r²SCAN run on monoclinic AlZnLa₄ [C2/m] finished: electrons per atom (filled shells, La 5d) = 2.4, band centre from the Fermi level (filled shells, La 5d) = -1.31 eV, electrons per atom (filled shells, La 4f) = 0.1, band centre from the Fermi level (filled shells, La 4f) = -0.81 eV, electrons per atom (filled shells, Zn 3d) = 9.9, band centre from the Fermi level (filled shells, Zn 3d) = -7.21 eV
r²SCAN run on tetragonal AgPd₁₂Cr₃ [P4/mmm] finished: mean Bader charge (Cr) = 1.03 e, mean Bader charge (Pd) = -0.27 e, mean Bader charge (Ag) = 0.14 e
r²SCAN run on monoclinic HfMg₂O₄ [C2/m] finished: distance to the next valence band = 0.28 eV
r2SCAN+rVV10 run on rhombohedral Sn₂NaAs₂ [R3̄m] finished: wavelength (dip in reflectance) = 460 nm, reflectance (dip in reflectance) = 40 %